Simulation summary

PET-OMat-S (machine-learned potential) gives cubic V$_6$WGe (vanadium tungsten germanide) [#200] a unit-cell volume of 111.4 Å³ and a number of atoms in the cell of 8.